DFT results

r2SCAN shifted to the HSE06 gap run on MgCdGe2O6 (C2/c) finished: refractive index for 589 nm light polarised at an angle of 19° to the a-axis = 1.82, index of refraction for b-polarized light (589 nm) = 1.84, 589 nm refractive index for polarization 29° off the c-axis = 1.85